{"formula": "PtAl4Sn", "sg": "P4/mmm", "xc": "r2SCAN", "unit-cell volume [Å³]": 118.4, "number of atoms in the cell": 6}
{"formula": "yttrium chromite", "sg": "Pnma, #62", "xc": "MACE-MPA-0 (machine-learned potential)", "remark": "not the ground state", "unit cell volume (Z = 4) [Å³]": 229.3}
{"formula": "Cu₂GaNi₂Zr", "sg": "Imm2, #44", "xc": "HSE12", "cell volume [Å³]": 159.8, "number of formula units Z": 2}
{"formula": "F₆GaW", "sg": "F4̄3m, #216", "xc": "PBEsol", "cell volume (Z = 4) [Å³]": 557.0}
{"formula": "SeTe₅Ti₂W", "sg": "Cm, #8", "xc": "rVV10", "volume of the conventional unit cell (Z = 2) [Å³]": 483.1}
{"formula": "Al₂O₅SSi₂", "sg": "Cm, #8", "xc": "HSE06", "conventional cell volume (Z = 2) [Å³]": 234.7}
{"formula": "C₂Fe₄SeSn", "sg": "P6̄m2, #187", "xc": "SevenNet-0 (machine-learned potential)", "conventional cell volume (8 atoms) [Å³]": 95.81}
{"formula": "BiInPt₂Ti₂", "sg": "I4̄2d, #122", "xc": "MACE-MPA-0+D3(BJ) (machine-learned potential)", "cell volume V (Z = 4) [Å³]": 484.7}
{"formula": "LiIBr2", "sg": "P63/mmc", "xc": "rev-vdW-DF2", "cell volume V [Å³]": 246.9, "number of atoms in the cell": 8}
{"formula": "C₇Th", "sg": "C2/m, #12", "xc": "r²SCAN+rVV10", "unit cell volume (32 atoms) [Å³]": 342.1}
{"formula": "LaH2Br", "sg": "R-3m", "xc": "r²SCAN+D3(BJ)-ATM", "cell volume V (hexagonal axes, Z = 6) [Å³]": 449.4}
{"formula": "MoN", "sg": "Pnma", "xc": "rev-vdW-DF2", "unit cell volume (8 atoms) [Å³]": 80.03}
{"formula": "Cl₄HgSr", "sg": "I4̄2m, #121", "xc": "r²SCAN+rVV10", "conventional cell volume (Z = 2) [Å³]": 333.6}
{"formula": "zinc-blende magnesium oxide", "xc": "rigid-ion Morse (force field)", "unit-cell volume [Å³]": 97.00, "number of formula units Z": 4}
{"formula": "cubic strontium stannate", "sg": "Pm3̄m, #221", "xc": "LAK", "unit cell volume [Å³]": 67.91, "number of atoms in the cell": 5}
{"formula": "Al₂O₆SnSr", "sg": "I4̄2m, #121", "xc": "r2SCAN", "unit cell volume (Z = 2) [Å³]": 206.4}
{"formula": "NiCd8", "sg": "I4/mmm", "xc": "MACE-MPA-0 (machine-learned potential)", "unit cell volume (18 atoms) [Å³]": 366.6}
{"formula": "Co₂GeSi", "sg": "P2₁, #4", "xc": "PBE", "unit cell volume [Å³]": 93.22, "number of formula units Z": 2, "volume per atom [Å³]": 11.65}
{"formula": "MgTe", "sg": "R3m", "xc": "PBE0-1/3", "conventional cell volume (hexagonal axes, Z = 9) [Å³]": 603.5}
{"formula": "inverse spinel magnesium gallate", "sg": "Imma, #74", "xc": "r²SCAN+rVV10", "unit cell volume [Å³]": 280.8, "number of atoms in the cell": 28}
{"formula": "AlCu₂Mo", "sg": "P4/mmm, #123", "xc": "PET-OMAD-S (machine-learned potential)", "remark": "doubtful: it relaxed to a cell whose proportions differ from the given one's by over 8%", "conventional cell volume (Z = 1) [Å³]": 52.14, "volume per atom [Å³]": 13.04}
{"formula": "molybdenum diiodide", "sg": "Cmce, #64", "xc": "revPBE+D3", "volume of the unit cell [Å³]": 2363, "number of atoms in the cell": 72}
{"formula": "O₃Sn₂Te₂Zn₃", "sg": "P1, #1", "xc": "PBEsol", "cell volume (10 atoms) [Å³]": 200.2}
{"formula": "O₁₂Sc₄Ti₃", "sg": "P1̄, #2", "xc": "r2SCAN", "conventional cell volume [Å³]": 203.7, "number of formula units Z": 1}